compound & symmetry & theory & result \\
\hline
C$_{28}$H$_{18}$Br$_4$CuF$_2$N$_2$O$_2$ & C2 & r2SCAN+rVV10 & site moments (N) 0.05 μB; site moments (Cu) 0.62 μB; site moments (O) 0.07 μB \\
Cs2Mn(SO4)2·6H2O & P21/c & r2SCAN+U & site moments (Mn) 4.29 μB \\
AgPuBr5 & C2/c & r2SCAN+rVV10 & site moments (Pu) 4.09 μB \\
Co2 Ir1 Ni3 & C2/m & r2SCAN meta-GGA & site moments (Ir) 0.73 μB \\
Fr2NaCu2Cl6 & C2/m & r2SCAN+rVV10 & site moments (Cu) 0.33 μB \\
Np2 Pd1 Rb1 Se4 & Cmcm & r2SCAN+rVV10 & site moments (Pd) -0.17 μB; site moments (Np) 3.54 μB \\
Ga1 Sr5 Zn2 & I4/mcm & r2SCAN meta-GGA & site moments (Ga) -0.12 μB \\
C28H26CuN4O6 & P-1 & r2SCAN+rVV10 & site moments (Cu) 0.64 μB \\
Cs3Pu2Br7 & Cmmm & r2SCAN+rVV10 & site moments (Pu) 5.41 μB \\
Be1 Co1 Np1 P2 & I$\bar{4}$m2 & r2SCAN meta-GGA & site moments (Np) 3.48 μB; site moments (Co) -0.13 μB; site moments (P) -0.04 μB \\
La5 Mg1 Y2 & Fmm2 & r2SCAN meta-GGA & site moments (Y) 0.09 μB \\
Br4 Cs2 I2 Ta1 & I4/mmm & r2SCAN+rVV10 & site moments (Ta) 0.61 μB \\
Eu1 Ge2 La2 S8 & Cc & r2SCAN+rVV10 & site moments (Eu) 6.83 μB \\
Eu2 O1 Sb2 Sr2 & I4/mmm & r2SCAN+rVV10 & site moments (Eu) 6.64 μB; site moments (Sb) -0.06 μB; site moments (O) -0.08 μB \\
FeNi14Al & Amm2 & r2SCAN meta-GGA & site moments (Fe) 2.97 μB; site moments (Al) -0.06 μB \\
Fr1 O8 Ru2 & R$\bar{3}$m & r2SCAN meta-GGA & site moments (Ru) 0.20 μB \\
YMn2Se4 & Cmcm & r2SCAN meta-GGA & site moments (Y) 0.06 μB; site moments (Mn) 4.17 μB \\
Ag1 Cl6 In1 Na1 & P312 & r2SCAN+rVV10 & site moments (Ag) 0.38 μB; site moments (Cl) 0.09 μB \\
Fe4 V1 & P4$_2$/m & r2SCAN meta-GGA & site moments (V) -1.72 μB \\
Au2 Ba5 & C2/c & r2SCAN meta-GGA & site moments (Au) 0.03 μB \\
K2FeNp3O12 & P-1 & r2SCAN+U & site moments (Fe) 3.95 μB \\
TiNb6V & Cmmm & r2SCAN meta-GGA & site moments (Ti) -0.71 μB; site moments (V) 1.56 μB \\
Fe6 Pd1 Pt3 & P2$_1$/m & r2SCAN meta-GGA & site moments (Pd) 0.35 μB \\
Co1 In1 Ti1 & P$\bar{6}$2m & r2SCAN meta-GGA & site moments (Ti) -0.08 μB \\